Within GGA-PBEsol, W5V3 intermetallic (Cmmm, no. 65) is found to have a unit-cell volume (Z = 2) of 234.0 Å³.
IrIn2 (Fm-3m) was studied in HSE, where its unit-cell volume equals 256.2 Å³ and its number of formula units Z equals 4.
SrCu4In intermetallic (F-43m, no. 216) was studied in GGA-PBEsol, where its unit-cell volume (Z = 4) equals 386.9 Å³.
HfZrO4 (P2/c) was studied in r²SCAN, where its unit-cell volume (12 atoms) equals 148.3 Å³.
Ag2GaBS4 (I-4) was studied in r²SCAN, where its unit-cell volume equals 300.5 Å³ and its number of formula units Z equals 2.
Within GGA-PBE, Fe3RuZn2Ge2 (I4mm) is found to have a unit-cell volume (16 atoms) of 205.1 Å³ and a volume per atom of 12.82 Å³.
Sr2Pd intermetallic (I4/mmm, no. 139) was studied in r²SCAN+SOC, where its unit-cell volume equals 208.3 Å³ and its number of atoms in the cell equals 6.
Within r²SCAN, KNaGa2H8 (R-3m) is found to have a unit-cell volume (hexagonal axes) of 477.4 Å³, a number of formula units Z of 3 and a volume per atom of 13.26 Å³.
Within HISS, the molybdenum iridium silicide MoIrSi (Imma, no. 74) is found to have a unit-cell volume (12 atoms) of 165.2 Å³.
Within PET-OMat-S (machine-learned potential), ordered Ge0.2Si0.8C (P3m1, no. 156) is found to have a unit-cell volume (10 atoms) of 108.2 Å³.
Within HSE, TlGaPBi (Cc, no. 9) is found to have a unit-cell volume (Z = 4) of 464.8 Å³.
InGa2Al3P6 (P-4m2) was studied in r²SCAN, where its unit-cell volume (12 atoms) equals 254.4 Å³.
ordered Sc0.8Al0.2N (Immm, no. 71) was studied in r²SCAN, where its unit-cell volume (20 atoms) equals 217.6 Å³.
Within GGA-PBEsol, Ir3Ru4 intermetallic (Imm2, no. 44) is found to have a unit-cell volume (14 atoms) of 191.0 Å³.
Within GGA-PBE, W2MoS9 (Cmmm) is found to have a unit-cell volume of 673.0 Å³, a number of formula units Z of 2 and a volume per atom of 28.04 Å³.
ordered GaTe0.75Se0.25 (P3m1, no. 156) was studied in MACE-MPA-0+D3(BJ) (machine-learned potential), where its unit-cell volume (8 atoms) equals 225.5 Å³.